Computed values

According to BSE on r2SCAN, NO2F (space group C2/c) has a F K-edge linear dichroism of 12.15 Mb and a redshift of the first fluorine K-edge peak from the conduction band onset by the Bethe-Salpeter equation of 6.2 eV.